hybrid DFT (HSE06) run on wurtzite InN, manganese-on-indium substitution (Mn_In), 6.25% Mn doping finished: calculated energy gap between occupied and unoccupied states = 0.489 eV, net spin magnetisation per cell = 4 μ_B, max. atomic spin moment ms = 3.588 μ_B
r2SCAN+rVV10 run on Al-terminated V2AlC(0001) (211 MAX type) with a Co(0001) overlayer finished: interlayer distance at the interface = 2.10 Å
DFT (r2SCAN) run on Sc3CrMn8 in P1 finished: elastic stiffness C11 = 124 GPa, elastic stiffness C12 = 31.1 GPa, elastic stiffness C13 = 27.4 GPa, elastic stiffness C22 = 143 GPa, elastic stiffness C23 = 16.7 GPa, elastic stiffness C33 = 143 GPa
HSE06 + SOC run on ullmannite-type IrSbSe, hole transport finished: (S²σ/τ)_max at T = 300 K = 16 ×10¹⁰ W/(m K² s), (S²σ/τ)_max at T = 600 K = 43 ×10¹⁰ W/(m K² s), (S²σ/τ)_max at T = 900 K = 61 ×10¹⁰ W/(m K² s)
DFT (r2SCAN) run on ordered Cs0.5Na0.5ClO4 in R-3m finished: splitting of the top two valence bands = 0.00 eV
DFT (r2SCAN) run on AgTaO3 in C2/m, (010)-plane biaxial strain: -0.8% finished: energy relative to the unstrained structure = 1.103 meV atom⁻¹, average in-plane stress (tensile positive) = -1.557 GPa
r2SCAN+rVV10 run on Y2BiTe2 in P4/nmm finished: shear modulus of elasticity = 33 GPa, modulus of elasticity in tension = 82 GPa
DFT (PBEsol) run on CsRbCaCl4 in I4mm, (001)-plane biaxial strain: -1.2% finished: V/N = 32.9 Å³/atom
r2SCAN+rVV10 with HSE06 band edges run on film of LaN(100) on MoO3(100) finished: hole barrier from LaN into MoO3 = 2.48 eV, electron barrier from MoO3 into LaN = -0.0819 eV
hybrid DFT (HSE06) run on Rh2CdGa3 in Fmmm finished: calculated band gap = 0.00 eV
r2SCAN+rVV10 run on Cm6IrCl11 in C2/m finished: energy above hull (E_hull) = 18 meV atom⁻¹, crystal binding energy relative to isolated atoms = 4.84 eV per atom, crystallographic density Dx = 7.48 g/cm^3, net magnetisation = 0.00 μB per formula unit, formation enthalpy with spin-orbit coupling = -2.204 eV per atom
DFT (r2SCAN) run on CaLa5Ir4 in C2/m finished: real part of the dielectric function at 633 nm = 7.1, optical dielectric constant (imaginary part, 633 nm) = 17